DFT (r2SCAN) gives Dy2ZnS4 (Pnma) (remark: 4f levels left out) a linear pressure coefficient of Eg of -22.9 meV/GPa, a calculated volume deformation potential of the band gap aV of 1.65 eV, a calculated volume deformation potential of the minimum direct band gap of 1.65 eV and an inverse volume compressibility of 71.9 GPa.
r2SCAN+U gives Ni₃(SeO₃)₃·H₂O (#2) a linear pressure coefficient of Eg of -19.0 meV/GPa, a calculated volume deformation potential of the band gap aV of 0.86 eV, a calculated volume deformation potential of the minimum direct band gap of 0.65 eV, a d ln M/d ln V of 0.01 and an inverse volume compressibility of 45.1 GPa.
r2SCAN+rVV10 predicts that AgInTeS (Cc) has a linear pressure coefficient of Eg of 48.0 meV/GPa, a calculated volume deformation potential of the band gap aV of -2.40 eV, a calculated volume deformation potential of the minimum direct band gap of -2.40 eV and an inverse volume compressibility of 50.1 GPa.
r2SCAN+rVV10 gives C₅H₉NO₂ (#19) a linear pressure coefficient of Eg of 13.5 meV/GPa, a calculated volume deformation potential of the band gap aV of -0.26 eV, a calculated volume deformation potential of the minimum direct band gap of -0.77 eV and an inverse volume compressibility of 19.2 GPa.
DFT (r2SCAN) gives Ba₄GaTaO₈ (#65) a linear pressure coefficient of Eg of -22.8 meV/GPa, a calculated volume deformation potential of the band gap aV of 2.42 eV, a calculated volume deformation potential of the minimum direct band gap of 2.42 eV and an inverse volume compressibility of 106 GPa.
DFT (r2SCAN) predicts that Yb2Ge2O7 (Fd-3m) has a linear pressure coefficient of Eg of 2.7 meV/GPa, a calculated volume deformation potential of the band gap aV of -0.61 eV, a calculated volume deformation potential of the minimum direct band gap of -0.61 eV, a d ln M/d ln V of 0.03 and an inverse volume compressibility of 221 GPa.
DFT (r2SCAN) gives Sr₂InRhO₆ (#14) a linear pressure coefficient of Eg of -6.9 meV/GPa, a calculated volume deformation potential of the band gap aV of 1.05 eV, a calculated volume deformation potential of the minimum direct band gap of 0.93 eV, a d ln M/d ln V of 0.25 and an inverse volume compressibility of 152 GPa.
r2SCAN+U gives CoMn₂(PO₄)₃ (#2) a linear pressure coefficient of Eg of -4.1 meV/GPa, a calculated volume deformation potential of the band gap aV of 0.59 eV, a calculated volume deformation potential of the minimum direct band gap of 1.09 eV, a d ln M/d ln V of 0.26 and an inverse volume compressibility of 143 GPa.
DFT (r2SCAN) gives CsTl₃(SeO₃)₂ (#147) a linear pressure coefficient of Eg of -26.2 meV/GPa, a calculated volume deformation potential of the band gap aV of 0.68 eV and an inverse volume compressibility of 26.1 GPa.
r2SCAN+rVV10 gives Ca₃MgSe₄ (#123) a linear pressure coefficient of Eg of -45.9 meV/GPa, a calculated volume deformation potential of the band gap aV of 2.57 eV, a calculated volume deformation potential of the minimum direct band gap of 2.57 eV and an inverse volume compressibility of 56.1 GPa.
r2SCAN+rVV10 predicts that K2Sc2ZrS6 (C2/m) has a linear pressure coefficient of Eg of -45.4 meV/GPa, a calculated volume deformation potential of the band gap aV of 2.00 eV, a calculated volume deformation potential of the minimum direct band gap of 0.54 eV and an inverse volume compressibility of 44.0 GPa.
r2SCAN+U+rVV10 gives Tl₂VBr₂Cl₄ (#12) a linear pressure coefficient of Eg of -88.3 meV/GPa, a calculated volume deformation potential of the band gap aV of 1.98 eV, a calculated volume deformation potential of the minimum direct band gap of 1.28 eV, a d ln M/d ln V of 0.02 and an inverse volume compressibility of 22.5 GPa.
DFT (r2SCAN) gives CaCuMg14O16 (Pmmm) a linear pressure coefficient of Eg of -4.1 meV/GPa, a calculated volume deformation potential of the band gap aV of 0.66 eV and an inverse volume compressibility of 161 GPa.
DFT (r2SCAN) gives La3ScO6 (R-3) a linear pressure coefficient of Eg of 24.1 meV/GPa, a calculated volume deformation potential of the band gap aV of -3.09 eV, a calculated volume deformation potential of the minimum direct band gap of -3.09 eV and an inverse volume compressibility of 129 GPa.
DFT (r2SCAN) predicts that TaBO4 (I41/amd) has a linear pressure coefficient of Eg of 21.8 meV/GPa, a calculated volume deformation potential of the band gap aV of -6.45 eV, a calculated volume deformation potential of the minimum direct band gap of -6.39 eV and an inverse volume compressibility of 295 GPa.
DFT (r2SCAN) gives potassium strontium vanadate (KSrVO₄) (#19) a linear pressure coefficient of Eg of 10.5 meV/GPa, a calculated volume deformation potential of the band gap aV of -0.67 eV, a calculated volume deformation potential of the minimum direct band gap of -0.63 eV and an inverse volume compressibility of 63.6 GPa.